First-principles data

Crystal & Theory & Result \\
\hline
Ag/Ru interface & DFT (r2SCAN) & γ$_{int}$ 1.35 J/m²; ideal work of separation 2.40 J/m² \\
Hf$_2$Ga$_3$ contact on α-Ga$_2$O$_3$(11$\bar{2}$0) & DFT (r2SCAN) & γ$_{int}$ -1.23 J/m² \\
Ti$_3$Ga contact on GaN(000$\bar{1}$) & DFT (r2SCAN) & γ$_{int}$ -1.87 J/m² \\
Ti$_5$Si$_3$ contact on CdSe(0001) & DFT (r2SCAN) & γ$_{int}$ -0.27 J/m² \\
Fe$_3$Ge contact on Ge(100) & DFT (r2SCAN) & γ$_{int}$ 1.97 J/m² \\
TaAl3 on AlN(0001) & DFT (r2SCAN) & γ$_{int}$ 1.85 J/m² \\
ZrSi$_2$ contact on Ge(111) & DFT (r2SCAN) & γ$_{int}$ 0.73 J/m² \\
NiB contact on 3C-SiC(110) & DFT (r2SCAN) & γ$_{int}$ 2.13 J/m² \\
ScAg contact on GaN(0001) & DFT (r2SCAN) & γ$_{int}$ -1.12 J/m² \\
RhGa contact on BP(001) & DFT (r2SCAN) & γ$_{int}$ 1.03 J/m² \\
IrSn contact on InP(100) & DFT (r2SCAN) & γ$_{int}$ 0.76 J/m² \\
Nb6C5 on AlGaN2(0001) & DFT (r2SCAN) & γ$_{int}$ -0.06 J/m² \\
VNi$_2$ contact on ZnO(10$\bar{1}$0) & DFT (r2SCAN) & γ$_{int}$ 1.47 J/m² \\
Er contact on AlP(001) & DFT (r2SCAN) & γ$_{int}$ -1.59 J/m² \\
Rh contact on SiGe(110) & DFT (r2SCAN) & γ$_{int}$ -4.07 J/m² \\
ZrN contact on Si(100) & DFT (r2SCAN) & γ$_{int}$ 1.99 J/m² \\
ErAu contact on AlN(000$\bar{1}$) & DFT (r2SCAN) & γ$_{int}$ 0.92 J/m² \\
MgCu2 on diamond(001) & DFT (r2SCAN) & γ$_{int}$ 3.67 J/m² \\
BeCo on ZnO(0001) & DFT (r2SCAN) & γ$_{int}$ -0.75 J/m² \\
TaGe$_2$ contact on AlGaN$_2$(0001) & DFT (r2SCAN) & γ$_{int}$ 2.03 J/m² \\
Nb contact on CdTe(110) & DFT (r2SCAN) & γ$_{int}$ 0.53 J/m² \\
Fe$_3$Si contact on AlGaN$_2$(000$\bar{1}$) & DFT (r2SCAN) & γ$_{int}$ 1.96 J/m² \\
ZrRh$_3$ contact on ZnO(000$\bar{1}$) & DFT (r2SCAN) & γ$_{int}$ -0.81 J/m² \\
Ga on Si(001) & DFT (r2SCAN) & γ$_{int}$ 0.928 J/m² \\
RhAs contact on AlGaN$_2$(000$\bar{1}$) & DFT (r2SCAN) & γ$_{int}$ 1.60 J/m² \\
Pd$_2$Si contact on AlGaAs$_2$(110) & DFT (r2SCAN) & γ$_{int}$ 0.96 J/m² \\
CaGe on GaN(000-1) & DFT (r2SCAN) & γ$_{int}$ 1.41 J/m² \\
Hf$_5$Si$_3$ contact on Si(100) & DFT (r2SCAN) & γ$_{int}$ 0.96 J/m² \\
RhSi contact on SiGe(100) & DFT (r2SCAN) & γ$_{int}$ 1.19 J/m² \\
LaSi$_2$ contact on AlGaAs$_2$(001) & DFT (r2SCAN) & γ$_{int}$ -0.01 J/m² \\
VPd$_2$ contact on 4H-SiC(000$\bar{1}$) & DFT (r2SCAN) & γ$_{int}$ 1.17 J/m² \\
Pt7Cu on GaP(001) & DFT (r2SCAN) & γ$_{int}$ -0.16 J/m² \\